r²SCAN+rVV10 predicts that a-Si₅₂N₃₄H₁₄ (2.393 g/cc) (remark: a learned potential made the glass) has a hydrostatic pressure of -1.4 GPa.